trigonal gallium aluminum nitride Ga5AlN6 in #157 by DFT (PBE) -> cell volume 138.8 Å³, number of atoms in the cell 12, volume per atom 11.57 Å³
monoclinic cesium hafnium sulfide Cs2HfS3 in #12 by r2SCAN meta-GGA -> unit cell volume (Z = 4) 911.5 Å³, volume per atom 37.98 Å³